First-principles data

Formula & Space group & System & Method & Remark & Result & expt. \\
\hline
2H-NbS$_{2}$ & P6$_{3}$/mmc & -1.2% equibiaxial strain in (0001) & DFT (LDA) & - & volume 17.2 Å³ per atom & - \\
Bi3Ga5O12 & Ia-3d & Pb on Bi's site & DFT-HSE06 & - & transition level above valence band (+1/-1) 1.14 eV; transition level below conduction band (+1/-1) 3.27 eV & - \\
PtCo$_{2}$Rb$_{2}$S$_{4}$ & Fmmm & - & DFT-r2SCAN & - & largest spin moment within a sphere 1.12 μB; best other order less best altermagnet -1.3 meV per magnetic atom & - \\
alpha-PbO2-type MgF$_{2}$ & - & vacant fluorine site (VF) & r2SCAN with HSE06 band edges & - & zero phonon line (hole capture at charge 0) 7.17 eV; relaxation energy (hole capture at charge 0) 2.09 eV; mean phonon energy (hole capture at charge 0) 52 meV; lower bound on the Huang Rhys factor (hole capture at charge 0) 40.3; classical barrier to nonradiative capture (hole capture at charge 0) 3.08 eV; emission peak if radiative (hole capture at charge 0) 5.08 eV & - \\
pyrite-type MnSe2 & Pa-3 & - & DFT-r2SCAN & - & Curie Weiss temperature -543 K & Curie-Weiss temperature = -483 K \\
ReFeBa$_{2}$O$_{6}$ & I4/mmm & - & r2SCAN+U & - & log moment slope with log volume -0.06 & - \\
Sn$_{4}$Pd$_{2}$Ir$_{2}$La$_{3}$ & Immm & 193Ir Mössbauer spectroscopy & DFT-r2SCAN & - & isomer shift against Ir metal (Ir) -0.69 mm/s & - \\
PbTl$_{2}$GeS$_{4}$(100) surface & P2$_{1}$/c & top layer Tl, then S & r2SCAN+rVV10 & - & outer atoms move out from slab middle (Tl) -0.08 Å & - \\
BeLiNaGeSe$_{4}$ & I$\bar{4}$ & uniaxial strain ε = +0.5% along [001] & DFT-PBEsol & - & calculated band gap 2.00 eV & - \\
AlNO$_{4}$ & P$\bar{1}$ & - & r2SCAN+rVV10 & - & calculated band gap 1.02 eV & - \\
Ba$_{5}$B$_{4}$O$_{10}$F$_{2}$ & C2/c & absolute temperature 300 K & DFT-r2SCAN & - & median speed (heat carriers) 2.0 km/s & - \\
CuAu3 & I4/mmm & - & DFT-r2SCAN & - & states at the Fermi level 0.26 per eV per atom & - \\
Li$_{2}$C$_{6}$N$_{9}$H$_{2}$Cl & P1 & - & r2SCAN+rVV10 & - & formation energy -0.34 eV per atom & - \\
InO(001) surface & I4/mmm & top layer In, then 2 O, from the bulk band edges & DFT-HSE06 & - & surface ionization energy 5.69 eV & - \\
Ni$_{3}$IrY$_{2}$ & R$\bar{3}$m & neutral antisite nickel on the yttrium sublattice (NiY), periodic cell with 24 atoms & DFT-r2SCAN & - & density of states within about 0.4 eV of the Fermi level 0.849 states/eV per atom & - \\
ZnMnTiS4 & Imma & - & DFT-r2SCAN & - & volume 18.9 Å³ per atom & - \\
TlBrF$_{2}$ & C2/m & - & DFT-HSE06 & - & calculated layer band gap 3.78 eV & - \\
MgGeN$_{2}$ & Cm & substitutional cerium impurity at the magnesium site (CeMg), Wyckoff site 2a, x = 0.25, y = 0, z = 0.75 & DFT-HSE06 & further charges may be stable & transition level above valence band (+2/+1) 0.78 eV; transition level below conduction band (+2/+1) 1.98 eV & - \\
Au$_{3}$Pd$_{2}$La & Imm2 & - & DFT-r2SCAN & - & interband ε2 (0.5 eV) 22; interband ε2 (0.75 eV) 25; interband ε2 (1 eV) 26; interband ε2 (1.25 eV) 33; interband ε2 (1.5 eV) 35; interband ε2 (2 eV) 26 & - \\
AlGa$_{2}$Mg$_{3}$(010) surface & Ibam & film thickness 14.2 Å & DFT-PBEsol & - & surface energy 0.72 J/m² & - \\
1L-BiTeBr/1L-WSi$_{2}$N$_{4}$ & - & - & HSE06 with r2SCAN's spin-orbit shift & - & calculated lower sheet's gap 2.73 eV & - \\
Zn$_{2}$Au$_{5}$Pd$_{4}$ & P2/m & - & DFT-r2SCAN & - & electrons per atom (filled shells, Pd 4d) 9.5; band centre from the Fermi level (filled shells, Pd 4d) -2.57 eV; electrons per atom (filled shells, Au 5d) 9.8; band centre from the Fermi level (filled shells, Au 5d) -4.12 eV; electrons per atom (filled shells, Zn 3d) 10; band centre from the Fermi level (filled shells, Zn 3d) -7.45 eV & - \\
Ta$_{2}$CTe$_{2}$ & P$\bar{3}$m1 & - & r2SCAN+rVV10 & - & states at Fermi level with spin-orbit coupling 0.18 per eV per atom & - \\
Ga$_{4}$B$_{3}$N$_{7}$ & R3m & - & PET-OMat-S (machine-learned potential) & - & lowest optical phonon at the zone centre (negative if imaginary) 77.40 cm⁻¹ & - \\